Simulation summary

[r2SCAN] GaPr4Se3 (R-3m): bulk modulus K = 68 GPa
[r2SCAN+U] alpha-MnMoO4-type CrVO4 (C2/m), (110) surface, ending in O over O and Cr, from the bulk band edges: surface electron affinity χ = 4.15 eV
[r2SCAN] Dy3ReO7 (C2221), at 300 K: lattice contribution to the thermal conductivity parallel to a = 2.5 W m-1 K-1, κ_lat (b axis) = 2.8 W m-1 K-1, κL along c = 4.3 W m-1 K-1
[r2SCAN+rVV10] In2Li2GeSe6 (Cc), (010)-oriented surface (remark: a learned potential puts a cut that couldn't be used 0.07 J/m² lower): surface EA (semi-local DFT) = 4.66 eV, surface semi-local DFT ionization potential (IP) = 6.29 eV